Simulation summary

Ti<sub>4</sub>C<sub>2</sub>P (space group No. 63) by DFT (r2SCAN) => energy above hull (E<sub>hull</sub>) 29 meV per atom, cohesive energy E<sub>c</sub> 6.42 eV/atom, electronic DOS g(E<sub>F</sub>) 0.36 per eV per atom, unrenormalized Sommerfeld coefficient γ<sub>0</sub> 5.88 mJ/(mol K²), density 4.72 g cm⁻³
Co2Rh5Pt5 (space group C2/m) by DFT (r2SCAN) => energy above hull (E<sub>hull</sub>) 25 meV per atom, cohesive energy E<sub>c</sub> 5.48 eV/atom, electronic DOS g(E<sub>F</sub>) 1.08 per eV per atom, unrenormalized Sommerfeld coefficient γ<sub>0</sub> 30.7 mJ/(mol K²), density 15.76 g cm⁻³, formation enthalpy with spin-orbit coupling -0.058 eV/atom
Hf<sub>3</sub>Ta<sub>3</sub>FeGa<sub>2</sub> (space group No. 189) by DFT (r2SCAN) => energy above hull (E<sub>hull</sub>) 55 meV per atom, cohesive energy E<sub>c</sub> 6.21 eV/atom, electronic DOS g(E<sub>F</sub>) 0.63 per eV per atom, unrenormalized Sommerfeld coefficient γ<sub>0</sub> 13.41 mJ/(mol K²), density 13.26 g cm⁻³, formation enthalpy with spin-orbit coupling -0.298 eV/atom
Ti3Fe8Ge (space group R3m) by DFT (r2SCAN) => energy above hull (E<sub>hull</sub>) 91 meV per atom, cohesive energy E<sub>c</sub> 4.76 eV/atom, electronic DOS g(E<sub>F</sub>) 0.54 per eV per atom, unrenormalized Sommerfeld coefficient γ<sub>0</sub> 15.4 mJ/(mol K²), density 6.97 g cm⁻³